r2SCAN gives CaHK3O8P2 (C2/m) a size of the H NMR quadrupolar coupling C_Q of 0.019 MHz, a highest nuclear quadrupole resonance frequency of hydrogen of 0.019 MHz, a principal component of the electric field gradient at the phosphorus site of 1.49 ×10²¹ V/m² and a quadrupole asymmetry parameter for phosphorus of 0.50. r2SCAN+U predicts that AsCdCuHO5 (Pnma) has a size of the As NMR quadrupolar coupling C_Q of 41.5 MHz and a highest nuclear quadrupole resonance frequency of arsenic of 20.8 MHz. r2SCAN+rVV10 predicts that Cl2Cs4O (C2/m) has a size of the Cl NMR quadrupolar coupling C_Q of 2.66 MHz and a highest nuclear quadrupole resonance frequency of chlorine of 1.34 MHz. r2SCAN gives CaLi2S4Si (I-42m) a size of the Ca NMR quadrupolar coupling C_Q of 0.622 MHz, a highest nuclear quadrupole resonance frequency of calcium of 0.133 MHz, a principal component of the electric field gradient at the silicon site of 0.41 ×10²¹ V/m², a quadrupole asymmetry parameter for silicon of 0.00, a principal component of the electric field gradient at the sulfur site of 10.3 ×10²¹ V/m² and a quadrupole asymmetry parameter for sulfur of 0.34. r2SCAN predicts that H3LiO5S (Pna2_1) has a size of the S NMR quadrupolar coupling C_Q of 2.98 MHz and a highest nuclear quadrupole resonance frequency of sulfur of 1.51 MHz. r2SCAN predicts that Ca2MgPd2 (Immm) has a size of the Mg NMR quadrupolar coupling C_Q of 10.9 MHz and a highest nuclear quadrupole resonance frequency of magnesium of 2.98 MHz. r2SCAN predicts that CaPd4Zn2 (Fmmm) has a size of the Zn NMR quadrupolar coupling C_Q of 17.2 MHz and a highest nuclear quadrupole resonance frequency of zinc of 5.15 MHz. r2SCAN predicts that Hf2Pt2InBi (I-42d) has a size of the In NMR quadrupolar coupling C_Q of 21.4 MHz, a highest nuclear quadrupole resonance frequency of indium of 3.57 MHz, a principal component of the electric field gradient at the bismuth site of 5.12 ×10²¹ V/m², a quadrupole asymmetry parameter for bismuth of 0.00, a size of the Bi NMR quadrupolar coupling C_Q of 52.2 MHz and a highest nuclear quadrupole resonance frequency of bismuth of 8.70 MHz. r2SCAN gives Am2ClO2 (P-3m1) a size of the Cl NMR quadrupolar coupling C_Q of 3.97 MHz and a highest nuclear quadrupole resonance frequency of chlorine of 1.98 MHz. r2SCAN predicts that ordered NiRhAs0.5P0.5 (P4mm) has a size of the As NMR quadrupolar coupling C_Q of 32.4 MHz, a highest nuclear quadrupole resonance frequency of arsenic of 16.2 MHz, a principal component of the electric field gradient at the phosphorus site of -2.22 ×10²¹ V/m² and a quadrupole asymmetry parameter for phosphorus of 0.00. r2SCAN+rVV10 predicts that As3CuTe4Y8 (R-3m) has a size of the As NMR quadrupolar coupling C_Q of 4.24 MHz and a highest nuclear quadrupole resonance frequency of arsenic of 2.45 MHz. r2SCAN predicts that AsNiSc2 (Amm2) has a size of the As NMR quadrupolar coupling C_Q of 32.8 MHz and a highest nuclear quadrupole resonance frequency of arsenic of 16.5 MHz. r2SCAN gives AsO6SrV (P-31c) a size of the V NMR quadrupolar coupling C_Q of 1.30 MHz, a highest nuclear quadrupole resonance frequency of vanadium of 0.279 MHz, a principal component of the electric field gradient at the arsenic site of -0.65 ×10²¹ V/m², a quadrupole asymmetry parameter for arsenic of 0.00, a size of the As NMR quadrupolar coupling C_Q of 4.87 MHz and a highest nuclear quadrupole resonance frequency of arsenic of 2.44 MHz. r2SCAN+rVV10 predicts that As2Ba3Na3Sb (P-62m) has a size of the Ba NMR quadrupolar coupling C_Q of 64.8 MHz, a highest nuclear quadrupole resonance frequency of barium of 32.5 MHz, a principal component of the electric field gradient at the antimony site of -5.69 ×10²¹ V/m², a quadrupole asymmetry parameter for antimony of 0.00, a size of the Sb NMR quadrupolar coupling C_Q of 74.7 MHz and a highest nuclear quadrupole resonance frequency of antimony of 22.4 MHz. r2SCAN+rVV10 predicts that BaFSb (P2_1/m) has a size of the Sb NMR quadrupolar coupling C_Q of 668 MHz, a highest nuclear quadrupole resonance frequency of antimony of 199 MHz, a principal component of the electric field gradient at the fluorine site of 0.14 ×10²¹ V/m² and a quadrupole asymmetry parameter for fluorine of 0.06. r2SCAN predicts that Sc2MgHf (R3m) has a size of the Hf NMR quadrupolar coupling C_Q of 1173 MHz and a highest nuclear quadrupole resonance frequency of hafnium of 251 MHz. r2SCAN gives AsO6RbRu (P312) a size of the Ru NMR quadrupolar coupling C_Q of 452 MHz, a highest nuclear quadrupole resonance frequency of ruthenium of 136 MHz, a principal component of the electric field gradient at the arsenic site of 1.29 ×10²¹ V/m², a quadrupole asymmetry parameter for arsenic of 0.00, a size of the As NMR quadrupolar coupling C_Q of 9.68 MHz and a highest nuclear quadrupole resonance frequency of arsenic of 4.84 MHz. r2SCAN predicts that CaAgZn2Al2 (P-3m1) has a size of the Al NMR quadrupolar coupling C_Q of 4.53 MHz and a highest nuclear quadrupole resonance frequency of aluminum of 1.36 MHz. r2SCAN+rVV10 predicts that RbTlRuBr6 (P312) has a size of the Br NMR quadrupolar coupling C_Q of 226 MHz and a highest nuclear quadrupole resonance frequency of bromine of 119 MHz. r2SCAN+U predicts that MgMnVO4 (C2221) has a size of the V NMR quadrupolar coupling C_Q of 6.33 MHz and a highest nuclear quadrupole resonance frequency of vanadium of 1.34 MHz. r2SCAN+rVV10 gives C8H9IO2 (Cmc2_1) a size of the I NMR quadrupolar coupling C_Q of 1932 MHz and a highest nuclear quadrupole resonance frequency of iodine of 578 MHz. r2SCAN predicts that potassium hexafluorobromate (R-3m) has a size of the Br NMR quadrupolar coupling C_Q of 10.7 MHz, a highest nuclear quadrupole resonance frequency of bromine of 5.37 MHz, a principal component of the electric field gradient at the fluorine site of 20.1 ×10²¹ V/m² and a quadrupole asymmetry parameter for fluorine of 0.08. r2SCAN gives AsHfNb2 (Cmcm) a size of the Nb NMR quadrupolar coupling C_Q of 43.0 MHz, a highest nuclear quadrupole resonance frequency of niobium of 7.03 MHz, a principal component of the electric field gradient at the arsenic site of 3.30 ×10²¹ V/m², a quadrupole asymmetry parameter for arsenic of 0.13, a size of the As NMR quadrupolar coupling C_Q of 24.8 MHz and a highest nuclear quadrupole resonance frequency of arsenic of 12.5 MHz. r2SCAN+rVV10 predicts that C15H13HgNOS2 (Cc) has a size of the O NMR quadrupolar coupling C_Q of 10.1 MHz and a highest nuclear quadrupole resonance frequency of oxygen of 3.03 MHz.